Calculated properties

* amorphous Hf83Lu12Al5 oxynitride with 50% N: r2SCAN+rVV10 (remark: a learned potential made the glass; this method failed its lab check; its conductivities tend to be low) κ at room temperature in the Allen-Feldman model 0.780 W/m·K, thermal diffusivity α at room temperature 0.325 mm²/s
* glassy Te65Si35: r2SCAN+rVV10 (remark: a learned potential made the glass; this method failed its lab check; its conductivities tend to be low) κ at room temperature in the Allen-Feldman model 0.122 W/m·K, thermal diffusivity α at room temperature 0.113 mm²/s
* glassy C34Si66 (mass density 2.531 g cm⁻³): r2SCAN+rVV10 (remark: a learned potential made the glass; this method failed its lab check; its conductivities tend to be low) κ at room temperature in the Allen-Feldman model 0.882 W/m·K, thermal diffusivity α at room temperature 0.465 mm²/s
* amorphous Bi61Al32Ge7 oxide: r2SCAN+rVV10 (remark: a learned potential made the glass; this method failed its lab check; its conductivities tend to be low) κ at room temperature in the Allen-Feldman model 0.516 W/m·K, thermal diffusivity α at room temperature 0.252 mm²/s
* glassy HfO2-Al2O3 (molar ratio 73.4:26.6): r2SCAN+rVV10 (remark: a learned potential made the glass; this method failed its lab check; its conductivities tend to be low) κ at room temperature in the Allen-Feldman model 0.898 W/m·K, thermal diffusivity α at room temperature 0.345 mm²/s
* glassy Hf0.62Mg0.17Zr0.15Si0.06O1.54N0.19: r2SCAN+rVV10 (remark: a learned potential made the glass; this method failed its lab check; its conductivities tend to be low) κ at room temperature in the Allen-Feldman model 0.797 W/m·K, thermal diffusivity α at room temperature 0.322 mm²/s
* glassy Sc2O3-ZrO2-HfO2 (molar ratio 32.5:39.7:27.8): r2SCAN+rVV10 (remark: a learned potential made the glass; this method failed its lab check; its conductivities tend to be low) κ at room temperature in the Allen-Feldman model 1.02 W/m·K, thermal diffusivity α at room temperature 0.401 mm²/s
* amorphous Ga29As21Ge11Se39: r2SCAN+rVV10 (remark: a learned potential made the glass; this method failed its lab check; its conductivities tend to be low) κ at room temperature in the Allen-Feldman model 0.234 W/m·K, thermal diffusivity α at room temperature 0.152 mm²/s
* glassy Te47Ga27Se21Ge5: r2SCAN+rVV10 (remark: a learned potential made the glass; this method failed its lab check; its conductivities tend to be low) κ at room temperature in the Allen-Feldman model 0.140 W/m·K, thermal diffusivity α at room temperature 0.112 mm²/s
* glassy Se55Sb45: r2SCAN+rVV10 (remark: a learned potential made the glass; this method failed its lab check; its conductivities tend to be low) κ at room temperature in the Allen-Feldman model 0.173 W/m·K, thermal diffusivity α at room temperature 0.134 mm²/s
* glassy MgO-Al2O3-HfO2 (molar ratio 43.6:21.2:35.2): r2SCAN+rVV10 (remark: a learned potential made the glass; this method failed its lab check; its conductivities tend to be low) κ at room temperature in the Allen-Feldman model 1.01 W/m·K, thermal diffusivity α at room temperature 0.396 mm²/s
* glassy TiO2-Nb2O5-La2O3 (molar ratio 77.3:14.7:8): r2SCAN+rVV10 (remark: a learned potential made the glass; this method failed its lab check; its conductivities tend to be low) κ at room temperature in the Allen-Feldman model 0.955 W/m·K, thermal diffusivity α at room temperature 0.392 mm²/s
* glassy Se59Ge23Sb18: r2SCAN+rVV10 (remark: a learned potential made the glass; this method failed its lab check; its conductivities tend to be low) κ at room temperature in the Allen-Feldman model 0.159 W/m·K, thermal diffusivity α at room temperature 0.118 mm²/s
* amorphous Si52Al20Na16B12 oxide: r2SCAN+rVV10 (remark: a learned potential made the glass; this method failed its lab check; its conductivities tend to be low) κ at room temperature in the Allen-Feldman model 0.793 W/m·K, thermal diffusivity α at room temperature 0.445 mm²/s
* glassy Se70Te25Ag5: r2SCAN+rVV10 (remark: a learned potential made the glass; this method failed its lab check; its conductivities tend to be low) κ at room temperature in the Allen-Feldman model 0.140 W/m·K, thermal diffusivity α at room temperature 0.106 mm²/s
* amorphous Zr89Ti11 oxide: r2SCAN+rVV10 (remark: a learned potential made the glass; this method failed its lab check; its conductivities tend to be low) κ at room temperature in the Allen-Feldman model 1.07 W/m·K, thermal diffusivity α at room temperature 0.418 mm²/s
* glassy Si0.6C0.4 (mass density 2.468 g cm⁻³): r2SCAN+rVV10 (remark: a learned potential made the glass; this method failed its lab check; its conductivities tend to be low) κ at room temperature in the Allen-Feldman model 0.919 W/m·K, thermal diffusivity α at room temperature 0.492 mm²/s
* glassy Te54As46: r2SCAN+rVV10 (remark: a learned potential made the glass; this method failed its lab check; its conductivities tend to be low) κ at room temperature in the Allen-Feldman model 0.131 W/m·K, thermal diffusivity α at room temperature 0.105 mm²/s
* glassy In2O3-doped ZnO (13.6 mol% In2O3): r2SCAN+rVV10 (remark: a learned potential made the glass; this method failed its lab check; its conductivities tend to be low) κ at room temperature in the Allen-Feldman model 0.796 W/m·K, thermal diffusivity α at room temperature 0.293 mm²/s
* glassy La2O3-ZrO2 (molar ratio 52.7:47.3): r2SCAN+rVV10 (remark: a learned potential made the glass; this method failed its lab check; its conductivities tend to be low) κ at room temperature in the Allen-Feldman model 0.750 W/m·K, thermal diffusivity α at room temperature 0.348 mm²/s
* glassy Se49Sb34Ge17: r2SCAN+rVV10 (remark: a learned potential made the glass; this method failed its lab check; its conductivities tend to be low) κ at room temperature in the Allen-Feldman model 0.160 W/m·K, thermal diffusivity α at room temperature 0.119 mm²/s
* glassy Al0.62Hf0.38O1.25N0.29: r2SCAN+rVV10 (remark: a learned potential made the glass; this method failed its lab check; its conductivities tend to be low) κ at room temperature in the Allen-Feldman model 0.904 W/m·K, thermal diffusivity α at room temperature 0.369 mm²/s
* glassy Al2O3-MgO-P2O5-SiO2 (molar ratio 48.8:27.2:11.2:12.8): r2SCAN+rVV10 (remark: a learned potential made the glass; this method failed its lab check; its conductivities tend to be low) κ at room temperature in the Allen-Feldman model 1.22 W/m·K, thermal diffusivity α at room temperature 0.523 mm²/s
* glassy Nb2O5-Al2O3-La2O3 (molar ratio 37:35:28): r2SCAN+rVV10 (remark: a learned potential made the glass; this method failed its lab check; its conductivities tend to be low) κ at room temperature in the Allen-Feldman model 0.798 W/m·K, thermal diffusivity α at room temperature 0.353 mm²/s
* amorphous Si72Ca28 oxynitride with 32% N: r2SCAN+rVV10 (remark: a learned potential made the glass; this method failed its lab check; its conductivities tend to be low) κ at room temperature in the Allen-Feldman model 0.921 W/m·K, thermal diffusivity α at room temperature 0.469 mm²/s
* glassy La0.56Hf0.44O1.41N0.21: r2SCAN+rVV10 (remark: a learned potential made the glass; this method failed its lab check; its conductivities tend to be low) κ at room temperature in the Allen-Feldman model 0.730 W/m·K, thermal diffusivity α at room temperature 0.332 mm²/s
* glassy C26N10Si64 (mass density 2.417 g cm⁻³): r2SCAN+rVV10 (remark: a learned potential made the glass; this method failed its lab check; its conductivities tend to be low) κ at room temperature in the Allen-Feldman model 0.800 W/m·K, thermal diffusivity α at room temperature 0.446 mm²/s
* amorphous Ti30Nb26Ta24Bi20 oxide: r2SCAN+rVV10 (remark: a learned potential made the glass; this method failed its lab check; its conductivities tend to be low) κ at room temperature in the Allen-Feldman model 0.707 W/m·K, thermal diffusivity α at room temperature 0.315 mm²/s
* glassy SiO2-CaO-La2O3 (molar ratio 57.1:37:5.8): r2SCAN+rVV10 (remark: a learned potential made the glass; this method failed its lab check; its conductivities tend to be low) κ at room temperature in the Allen-Feldman model 0.777 W/m·K, thermal diffusivity α at room temperature 0.379 mm²/s
* glassy B18C5Si77 (mass density 2.479 g cm⁻³): r2SCAN+rVV10 (remark: a learned potential made the glass; this method failed its lab check; its conductivities tend to be low) κ at room temperature in the Allen-Feldman model 0.754 W/m·K, thermal diffusivity α at room temperature 0.392 mm²/s
* glassy La0.5Zr0.5O1.17N0.39: r2SCAN+rVV10 (remark: a learned potential made the glass; this method failed its lab check; its conductivities tend to be low) κ at room temperature in the Allen-Feldman model 0.775 W/m·K, thermal diffusivity α at room temperature 0.359 mm²/s
* amorphous In41Sn40Ga19 oxide: r2SCAN+rVV10 (remark: a learned potential made the glass; this method failed its lab check; its conductivities tend to be low) κ at room temperature in the Allen-Feldman model 0.791 W/m·K, thermal diffusivity α at room temperature 0.319 mm²/s